Computed values

| formula | space group | system | functional | remark | result |
|---|---|---|---|---|---|
| hafnium molybdenum antimonide Hf6MoSb2 | P-62m, #189 | - | DFT (r2SCAN) | - | resistivity × MFP, worst axis 48.8 ×10⁻¹⁶ Ω m² |
| strontium yttrium oxide | Cmcm, #63 | at a temperature of 300 K | DFT (r2SCAN) | - | median heat-carrier MFP 24 nm; median group velocity of heat-carrying phonons 3.1 km s⁻¹; median phonon lifetime (heat-carrying modes) 7.0 ps |
| HfPd12Pb3 | P4/mmm | - | DFT (r2SCAN) | - | density 12.99 g/cc; energy above the lowest-energy combination of other phases 0 meV per atom; cohesive energy (E_coh) 4.47 eV/atom; total density of states (TDOS) at EF 0.18 per eV per atom |
| C14 Laves phase YbCd2 | - | - | DFT (r2SCAN) | - | intraband plasma frequency Ωp 3.8 eV; root-mean-square Fermi velocity 0.46 ×10⁶ m/s; density of states at the Fermi level for both spins 0.63 per eV per atom; EPC constant λ 0.20; λtr 0.21; phonon energy at 50% of the integrated transport EPC strength λtr 8.6 meV |
| intermetallic Mg2Ir2Zn | Immm, #71 | - | DFT (r2SCAN) | - | V/N 16.9 Å³ per atom |
| gadolinium bismuthide | Fm-3m, #225 | - | r2SCAN+rVV10 | - | ε2^inter(3 eV) 12; ε2^inter(5 eV) 10 |
| KCoMoCl6 | C2 | - | hybrid DFT (HSE06) | - | calculated smallest direct gap 3.32 eV |
| Be2SeS | P-4m2 | temperature: 300, grain: 20, mass of: S, mass: 79.0 | Boltzmann equation in the hybrid HSE06, with S's mass set to 79 | - | relative coherence contribution to the lattice thermal conductivity at 300 K (BTE, HSE06, mass of one element modified) 0.05 %; four-phonon scattering fraction for heat-carrying phonons at 300 K (BTE, HSE06, one element's mass changed) 8.3 %; MFP above which phonons carry half of the heat at 300 K (HSE06 Boltzmann transport, mass of one element altered) 135.2 nm; κ_lat(300 K) along the a axis from the BTE with HSE06 force constants and mass substitution on one element 119.69 W/(m K); lattice thermal conductivity along the b axis at 300 K from the Boltzmann transport equation in HSE06 with the atomic mass of one element changed 119.69 W/(m K); lattice thermal conductivity along the c axis at 300 K (BTE, HSE06) with the atomic mass of one element altered 113.25 W/(m K) |
| MnIn2I4 | P21/m | - | r2SCAN+U+rVV10 | - | energy above hull (E_hull) 55 meV per atom; density 4.78 g/cc; E_form (SOC) -0.589 eV/atom |
| C5H6AgN3O3 | P1, #1 | - | hybrid DFT (HSE06) | - | calculated smallest direct gap 3.64 eV; calculated fundamental gap including spin–orbit effects 3.62 eV |
| lanthanum molybdenum oxide LaMoO5 | P21/c, #14 | - | DFT (r2SCAN) | - | E(VB) − E(VB−1) 0.00 eV |
| ThP4O12 | P-1, #2 | - | DFT (r2SCAN) | - | C45 -1.9 GPa; C46 0.2 GPa; C56 7.1 GPa |
| yttrium copper germanide Y4CuGe8 | Pmm2, #25 | - | DFT (r2SCAN) | - | ⟨q_Bader⟩(Y) 1.65 e; ⟨q_Bader⟩(Cu) -0.42 e; ⟨q_Bader⟩(Ge) -0.78 e |
| Ba5ZrN4F2 | Amm2, #38 | - | DFT (r2SCAN) | - | energy above hull (E_hull) 35 meV per atom; cohesive energy (E_coh) 4.85 eV/atom; density 5.45 g/cc |
| potassium sodium plutonium bromide K2NaPuBr6 | P21/c, #14 | - | r2SCAN+rVV10 | - | local magnetic moment on Pu 4.79 μ_B |
| YAs3O9 | Cc, #9 | mobile electrons | HSE06+SOC | - | thermopower at 900 K for a doping level of 1e+18 cm⁻³ -573 μV K⁻¹; thermopower at 900 K for a doping level of 1e+19 cm⁻³ -376 μV K⁻¹; thermopower at 900 K for a doping level of 1e+20 cm⁻³ -188 μV K⁻¹ |
| cubic distrontium silicide | - | temperature: 900, bands: hse06, carriers: electrons, doping: 19 | strained cells' stresses (r2SCAN) | - | P-wave modulus (AMSET input) 57 GPa |
| potassium neptunium tin selenide K2NpSnSe4 | P2/m, #10 | - | r2SCAN+rVV10 | - | calculated E_gap 0.42 eV |
| HfZrO4 | P-1 | O 1s core level, reference: IrO2, in space group 136 | DFT (r2SCAN) | - | BE relative to the VBM 528.00 eV; core-level ΔEb -2.00 eV; initial-state contribution to the binding energy shift -3.58 eV; screening contribution to the core-level shift 1.57 eV |
| magnesium tin germanide Mg6Sn2Ge | Immm, #71 | (013) facet, Mg-terminated, with 2 Mg beneath, from the bulk band edges | DFT (r2SCAN) | - | VBM depth below vacuum 3.21 eV |
| lanthanum cobalt rhodium arsenide LaCoRhAs2 | P4/nmm, #129 | - | DFT (r2SCAN) | - | formation energy from the elements -0.88 eV/atom |
| TiAl3-type NbGa3 | - | mobile electrons | HSE06+SOC | - | thermopower at 300 K for a doping level of 1e+18 cm⁻³ -7 μV K⁻¹; thermopower at 300 K for a doping level of 1e+19 cm⁻³ -7 μV K⁻¹; thermopower at 300 K for a doping level of 1e+20 cm⁻³ -7 μV K⁻¹; thermopower at 300 K for a doping level of 1e+21 cm⁻³ 1 μV K⁻¹ |
| scandium magnesium antimonide ScMgSb | P4/nmm, #129 | - | DFT (r2SCAN) | - | absorption cross section per particle volume (C_abs/V) for a small sphere immersed in water, 400 to 700 nm 11 μm²/μm³; absorption cross section per particle volume (C_abs/V) for a small sphere immersed in water, 700 to 1350 nm 4.3 μm²/μm³ |
| tetragonal pentavanadium trisilicide | - | - | DFT (r2SCAN) | - | absorption cross section per particle volume (C_abs/V) for a small sphere immersed in water, 400 to 700 nm 14 μm²/μm³; absorption cross section per particle volume (C_abs/V) for a small sphere immersed in water, 700 to 1350 nm 4.9 μm²/μm³ |
| neodymium manganese copper arsenide Nd2Mn3Cu9As7 | P-6, #174 | - | Meep, on r2SCAN | - | wire-grid extinction ratio (ER) at λ = 193 nm 23.3 dB; wire-grid transmission for the passed polarisation at 193 nm 31 % |
| amorphous Se-As-Te-S (40 at.% As, 10 at.% Te and 5 at.% S, balance Se) | - | - | DFT (r2SCAN) | a learned potential made the glass | ε(0) 13.4 |
| intermetallic LiNiGa2 | Fm-3m, #225 | - | DFT (r2SCAN) | - | net magnetic moment μ 0.00 μ_B/atom |
| intermetallic Y2Pd4ZnSn3 | P-4m2, #115 | - | DFT (r2SCAN) | - | Sn 5s electron count per atom (filled states) 1.4; occupied Sn 5s band centre relative to EF -7.95 eV; Sn 5p electron count per atom (filled states) 3.0; occupied Sn 5p band centre relative to EF -3.00 eV |
| Ti2IrAl3 | P63/mmc | - | DFT (r2SCAN) | - | ⟨q_Bader⟩(Ti) 1.20 e; ⟨q_Bader⟩(Ir) -4.63 e |
| Cu2(HF)2(HF2)F2 | C2/c, #15 | - | r2SCAN+SOC | - | spin magnetization 0.09 T |
| KAuPSeS2 | C2/m | - | hybrid DFT (HSE06) | - | calculated E_gap 2.21 eV |
| zirconium titanium oxide ZrTi2O | Cmmm, #65 | - | hybrid DFT (HSE06) | - | lowest optical phonon frequency at Γ (imaginary shown as negative) 171.1 cm⁻¹ |